First-principles data

| crystal | space group | case | method | remark | result |
|---|---|---|---|---|---|
| zircon-type hafnium orthosilicate | - | Zr replacing Si | DD-RSH-CAM | - | zero-phonon energy for hole capture at a centre of charge -1 7.70 eV; E_rel (h⁺ capture at q = -1) 1.14 eV; mean energy of the phonons coupled to hole capture by a centre of charge -1 79 meV; lower bound to the Huang-Rhys S factor for hole capture at a centre in charge state -1 14.5; classical NMP hole-capture barrier (initial charge state -1) 9.47 eV; Eem (radiative h⁺ capture, initial charge -1) 6.56 eV |
| ScRh3C | Pm-3m, cubic | electron carriers | r2SCAN+SOC | The undoped crystal's own electrons and holes change the coefficient by 10 μV/K or more up to 10²¹ per cm³ at 300 K, up to 10²¹ at 600 K and up to 10²¹ at 900 K, and the second set's often at heavier doping and lower temperature too. Those values, of which some even have their sign reversed, hang on the overlap, and on giving electrons and holes the same relaxation time. r2SCAN can close a real gap. HSE06 gives these bands no gap | thermoelectric power (TEP) at 600 K with doping of 1e+18 per cubic centimetre 33 uV/K; thermoelectric power (TEP) at 600 K with doping of 1e+19 per cubic centimetre 31 uV/K; thermoelectric power (TEP) at 600 K with doping of 1e+20 per cubic centimetre 14 uV/K; thermoelectric power (TEP) at 600 K with doping of 1e+21 per cubic centimetre -60 uV/K |
| Sc3RuRh2Ge3 | Amm2, orthorhombic | - | r2SCAN meta-GGA | - | calculated VBM–CBM gap 0.00 eV |
| C22H14N4O4 | P-1, triclinic | - | r2SCAN+rVV10 shifted to the HSE06 gap | - | calculated blueshift of the absorption onset from the bandgap 0.01 eV; optical absorption edge at 10 μm⁻¹ (direct transitions only) 2.01 eV; maximum theoretical PV efficiency for a 0.5-micrometer-thick absorber (direct absorption only) 23.0 % |